Calculated properties

Formula  Space group  Theory  Result
Al₃NNb₃  Fd3̄m  r2SCAN  interband contribution to ε_2 at 3 eV 20; interband contribution to ε_2 at 5 eV 9.9
ScPt2Si2  P4/nmm  r2SCAN  interband contribution to ε_2 at 0.5 eV 35; interband contribution to ε_2 at 0.75 eV 21; interband contribution to ε_2 at 1 eV 17; interband contribution to ε_2 at 1.25 eV 21; interband contribution to ε_2 at 1.5 eV 18; interband contribution to ε_2 at 2 eV 16
Co₂RhZr₅  I4/mcm  r2SCAN  interband contribution to ε_2 at 0.5 eV 93; interband contribution to ε_2 at 0.75 eV 71; interband contribution to ε_2 at 1 eV 48; interband contribution to ε_2 at 1.25 eV 43; interband contribution to ε_2 at 1.5 eV 33; interband contribution to ε_2 at 2 eV 25
Sr3Cu3Zn2  Cmcm  r2SCAN  interband contribution to ε_2 at 3 eV 5.3; interband contribution to ε_2 at 5 eV 2.0
B2 AuMg  Pm3̄m  r2SCAN  interband contribution to ε_2 at 0.5 eV 12; interband contribution to ε_2 at 0.75 eV 15; interband contribution to ε_2 at 1 eV 17; interband contribution to ε_2 at 1.25 eV 23; interband contribution to ε_2 at 1.5 eV 33; interband contribution to ε_2 at 2 eV 12
La4C2Se  R-3m  r2SCAN+rVV10  interband contribution to ε_2 at 0.5 eV 26; interband contribution to ε_2 at 0.75 eV 8.0; interband contribution to ε_2 at 1 eV 4.6; interband contribution to ε_2 at 1.25 eV 4.7; interband contribution to ε_2 at 1.5 eV 9.3; interband contribution to ε_2 at 2 eV 13
NbPt6In  P4/mmm  r2SCAN  interband contribution to ε_2 at 3 eV 23; interband contribution to ε_2 at 5 eV 7.2
Ga₄Ni₆Sr  P6̄m2  r2SCAN  interband contribution to ε_2 at 3 eV 9.3; interband contribution to ε_2 at 5 eV 6.3
CuNaSe₃Te  P2₁/m  r2SCAN+rVV10  interband contribution to ε_2 at 3 eV 15; interband contribution to ε_2 at 5 eV 5.1
CrMoW₄  P4/mmm  r2SCAN  interband contribution to ε_2 at 3 eV 22; interband contribution to ε_2 at 5 eV 23
LaNNi₂Sn  Cmcm  r2SCAN  interband contribution to ε_2 at 0.5 eV 44; interband contribution to ε_2 at 0.75 eV 32; interband contribution to ε_2 at 1 eV 28; interband contribution to ε_2 at 1.25 eV 30; interband contribution to ε_2 at 1.5 eV 22; interband contribution to ε_2 at 2 eV 13
Ga₄IrRu₃  Pmmm  r2SCAN  interband contribution to ε_2 at 3 eV 12; interband contribution to ε_2 at 5 eV 6.2
BaMg₂Si₂  I4/mmm  r2SCAN  interband contribution to ε_2 at 0.5 eV 7.9; interband contribution to ε_2 at 0.75 eV 9.9; interband contribution to ε_2 at 1 eV 7.7; interband contribution to ε_2 at 1.25 eV 14; interband contribution to ε_2 at 1.5 eV 14; interband contribution to ε_2 at 2 eV 18
Br₆LiSn₂  Pnnm  r2SCAN+rVV10  interband contribution to ε_2 at 3 eV 1.7; interband contribution to ε_2 at 5 eV 4.2
C₂GaSbTi₄  P6̄m2  r2SCAN  interband contribution to ε_2 at 3 eV 12; interband contribution to ε_2 at 5 eV 12
FPuS  P4/nmm  r2SCAN  interband contribution to ε_2 at 0.5 eV 12; interband contribution to ε_2 at 0.75 eV 6.6; interband contribution to ε_2 at 1 eV 5.1; interband contribution to ε_2 at 1.25 eV 2.0; interband contribution to ε_2 at 1.5 eV 0.89; interband contribution to ε_2 at 2 eV 1.3
Hf3C2N  Immm  r2SCAN  interband contribution to ε_2 at 3 eV 6.9; interband contribution to ε_2 at 5 eV 8.2
AlC₄Sc₃  Immm  r2SCAN  interband contribution to ε_2 at 0.5 eV 21; interband contribution to ε_2 at 0.75 eV 22; interband contribution to ε_2 at 1 eV 24; interband contribution to ε_2 at 1.25 eV 17; interband contribution to ε_2 at 1.5 eV 12; interband contribution to ε_2 at 2 eV 10
Ca₂Ge₄Pd₃Si  P4̄m2  r2SCAN  interband contribution to ε_2 at 0.5 eV 75; interband contribution to ε_2 at 0.75 eV 50; interband contribution to ε_2 at 1 eV 27; interband contribution to ε_2 at 1.25 eV 22; interband contribution to ε_2 at 1.5 eV 16; interband contribution to ε_2 at 2 eV 13
CaPdSi  Pnma  r2SCAN  interband contribution to ε_2 at 0.5 eV 64; interband contribution to ε_2 at 0.75 eV 45; interband contribution to ε_2 at 1 eV 28; interband contribution to ε_2 at 1.25 eV 24; interband contribution to ε_2 at 1.5 eV 14; interband contribution to ε_2 at 2 eV 7.3
AgAu₂BaZn  I4̄m2  r2SCAN  interband contribution to ε_2 at 3 eV 5.9; interband contribution to ε_2 at 5 eV 4.6
BaPtAs2  Cmcm  r2SCAN  interband contribution to ε_2 at 3 eV 9.2; interband contribution to ε_2 at 5 eV 7.8
InPd₂SiSr  P4/nmm  r2SCAN  interband contribution to ε_2 at 3 eV 5.0; interband contribution to ε_2 at 5 eV 5.4
Al₁₇La₂  R3̄m  r2SCAN  interband contribution to ε_2 at 0.5 eV 215; interband contribution to ε_2 at 0.75 eV 127; interband contribution to ε_2 at 1 eV 89; interband contribution to ε_2 at 1.25 eV 65; interband contribution to ε_2 at 1.5 eV 53; interband contribution to ε_2 at 2 eV 30